Simulation summary

With r2SCAN meta-GGA, we obtain for Bi6O8S (space group R-3) a magnitude of the S quadrupole coupling constant of 2.57 MHz and a highest zero-field quadrupole resonance frequency of the S nuclei of 1.29 MHz.
With r²SCAN+rVV10, we obtain for melt-quenched amorphous SiO₂-ZnO (34 mol% ZnO, balance SiO₂) (remark: a learned potential made the glass) a harmonic specific heat at 500 K of 0.802 kJ/(kg K) and a harmonic specific heat at 600 K of 0.847 kJ/(kg K).
Calculations on trigonal Sn₂Ti₃S₅Se₅ (space group P3m1, #156) with r²SCAN+D3(BJ) yield a wavenumber of the lowest-lying optical phonon at the Brillouin zone centre (negative if imaginary) of 14.79 cm^-1.
Calculations on monoclinic RuLi₃O₄ (space group P2/c, #13) with r2SCAN meta-GGA yield a stiffness matrix element C46 of -18.5 GPa.
With r2SCAN meta-GGA, we obtain for RbNbO(SO4)2 (space group Pnma) (remark: has imaginary modes; without LO-TO splitting) a highest Γ-point phonon frequency of 1343 cm^-1.
With HSE06 hybrid DFT, we obtain for hexagonal KSrGeNbO₆ (space group P6₃/mmc, #194) a calculated smallest direct band-gap energy Eg,dir of 3.48 eV.
With r²SCAN+D3(BJ), we obtain for orthorhombic W₃TaSe₈ (space group Imm2, #44) an electronic DOS in a window of about ±0.4 eV centered on the Fermi energy of 0.254 states/eV per atom.
In the lab, Co2S3 (cubic) shows a density of 4.8 g/cm³ (298 K). Calculations on Co2S3 (space group Pbcn) with r2SCAN meta-GGA yield a hull distance of 46 meV per atom, an E_coh of 4.13 eV per atom and a theoretical density of 5.26 g/cm3.
Calculations on monoclinic C₁₇H₁₄O₂ (space group Cc, #9) with r²SCAN+rVV10 shifted to the HSE06 gap yield a calculated excess of the optical onset over the energy gap of 0.01 eV, an optical absorption edge at 10 μm⁻¹ (direct transitions only) of 2.93 eV, a direct optical absorption coefficient α at λ = 589 nm of 0.00 per μm and a photovoltaic efficiency limit of a 0.5 μm film from direct optical transitions of 8.7 %.
With r2SCAN meta-GGA, we obtain for VAu2 (space group Cmcm) (remark: doubtful) an electronic DOS in a window of about ±0.4 eV centered on the Fermi energy of 0.562 states/eV per atom and a maximum local spin moment of 2.290 Bohr magnetons.
Calculations on zircon-type VBiO₄(100) surface with r2SCAN meta-GGA yield a specific surface energy of 0.38 J/m^2.
With TM, we obtain for tetragonal Al₄Ru₅Nb (space group P4/mmm, #123) an electronic DOS in a window of about ±0.2 eV centered on the Fermi energy of 0.617 states/eV per atom.
With HSE06 + SOC, we obtain for electrons in Ba3Y(BO3)3 (space group R-3) a Seebeck coefficient (1e+18 cm⁻³ doping, 900 K) of -732 uV/K, a Seebeck coefficient (1e+19 cm⁻³ doping, 900 K) of -534 uV/K, a Seebeck coefficient (1e+20 cm⁻³ doping, 900 K) of -338 uV/K and a Seebeck coefficient (1e+21 cm⁻³ doping, 900 K) of -153 uV/K.
With r2SCAN meta-GGA, we obtain for orthorhombic Fe₇MnBi₄BaK₃O₂₀ (space group Pmm2, #25) a site magnetic moment (max.) of 3.62 Bohr magnetons, a μ_0M_s of 0.00 T and an energy of the lowest non-ferromagnetic order relative to the ferromagnetic state of -335 meV per magnetic atom.
Calculations on orthorhombic SrZnAsO₅H (space group P2₁2₁2₁, #19) with HSE06 hybrid DFT yield an ion-clamped dielectric constant of 3.06, an optical index n of 1.75, a birefringence of 0.020, a sub-gap reflectivity R of 0.074 and an electronic polarisability of 10.4 Å³ per formula unit.
Calculations on electrons in HBO2 (space group P21/c) with HSE06 + SOC yield a (S²σ/τ)_max at T = 300 K subject to abs(S) ≥ 100 μV/K of 3.2 ×10¹⁰ W/(m K² s) and a (S²σ/τ)_max at T = 600 K subject to abs(S) ≥ 100 μV/K of 13 ×10¹⁰ W/(m K² s).
Calculations on TiNiSn (space group Pnma) with r2SCAN meta-GGA yield a R at λ = 450 nm of 45 %, a R at λ = 550 nm of 45 %, a R at λ = 633 nm of 50 % and a R at λ = 650 nm of 51 %.
With r²SCAN+rVV10, we obtain for Ba3OSeS (space group P21/m) a stiffness matrix element C11 of 43.5 GPa, a stiffness matrix element C12 of 28.7 GPa, a stiffness matrix element C13 of 9.0 GPa, a stiffness matrix element C22 of 68.8 GPa, a stiffness matrix element C23 of 12.3 GPa and a stiffness matrix element C33 of 37.0 GPa.
With r²SCAN+rVV10 with HSE06 band edges, we obtain for a Tm substitutional on Cd (Tm_Cd) in orthorhombic CdRbCl₃ (space group Pnma, #62) (under the most favorable growth conditions for the defect) (remark: further charges may be stable) an energy of formation for net charge +1 with the electron chemical potential at the VBM of -3.04 eV, an energy of formation for net charge 0 with the electron chemical potential at the VBM of 0.95 eV and an energy of formation for net charge -1 with the electron chemical potential at the VBM of 6.32 eV.
Calculations on melt-quenched amorphous La₂O₃-HfO₂-PbO (33.3 mol% La₂O₃ and 13.3 mol% PbO, balance HfO₂) with r²SCAN+rVV10 (remark: a learned potential made the glass; this method failed its lab check; its conductivities tend to be low) yield a 600 K thermal conductivity by the Allen-Feldman (AF) method of 0.791 W/mK.
With PBEsol+DMFT, we obtain for rhombohedral SnVO₂ (space group R-3m, #166) a highest long-lived on-site d-electron moment in the paramagnetic (PM) phase of 1.976 Bohr magnetons and a max. d-shell μ_inst of 2.191 Bohr magnetons.
With HSE06 hybrid DFT, we obtain for triclinic C₁₆H₁₅ (space group P-1, #2) a calculated bandgap energy of 1.42 eV.
With HSE06 hybrid DFT, we obtain for a S substitutional on N (S_N) in trigonal Sr₃P₆O₆N₈ (space group P-3, #147) (Wyckoff site 6g, x = 0.03, y = 0.33, z = 0.39) a transition level (+/-) above Ev of 3.67 eV, a transition level (+/-) below Ec of 2.34 eV, a double acceptor level (-/2-) above Ev of 4.18 eV, a double acceptor level (-/2-) below Ec of 1.83 eV, a triple acceptor level (2-/3-) above Ev of 4.88 eV and a triple acceptor level (2-/3-) below Ec of 1.13 eV.
With r²SCAN+rVV10, we obtain for Bi₂Te₂Se(0001) with a RuSb₂(010) overlayer an ideal work of separation (W_sep) of 0.30 J/m^2, a shortest nearest-neighbor distance across the interface of 3.19 Å and an interface dipole of 0.14 eV.
Calculations on trigonal RhNiKCl₆ (space group P-31c, #163) with r2SCAN meta-GGA (remark: doubtful) yield a reciprocal of the direction-averaged inverse hole effective mass of 4.656 m₀.
Calculations on tetragonal Pd₅NiSe (space group P4/mmm, #123) with r2SCAN meta-GGA yield a mean atomic volume of 15.6 A^3/atom.
With r2SCAN meta-GGA, we obtain for Mg2VN3 (space group Cmc21) (at 600 K) a median mean free path of heat-carrying phonons of 30 nm, a median group velocity vg of the heat carriers of 4.5 km/s and a median phonon lifetime (heat-carrying modes) of 6.0 ps.
Calculations on hexagonal AlIn₂Zr₆ (space group P-62m, #189) with r2SCAN meta-GGA yield an interband contribution to ε2 at 3 eV of 12 and an interband contribution to ε2 at 5 eV of 6.9.
With HSE06 hybrid DFT, we obtain for monoclinic CdAg₂SiSe₃S (space group Pc, #7) a calculated smallest direct band-gap energy Eg,dir of 2.06 eV and a calculated Eg^SOC of 1.90 eV.
With r²SCAN+rVV10, we obtain for monoclinic TlRbSe (space group P2₁/m, #11) an occupation n_4p per Rb atom of 6.0, an occupied Rb 4p band center relative to the valence band maximum of -11.33 eV, an occupation n_6s per Tl atom of 1.8, an occupied Tl 6s band center relative to the valence band maximum of -4.96 eV, an occupation n_6p per Tl atom of 1.3 and an occupation n_4p per Se atom of 4.9.
Calculations on monoclinic Lu₃GdS₆ (space group P2₁/m, #11) with r2SCAN meta-GGA yield a calculated bandgap energy of 1.28 eV.
Calculations on LiIrB (space group Fddd) with r2SCAN meta-GGA yield a K0 of 173 GPa.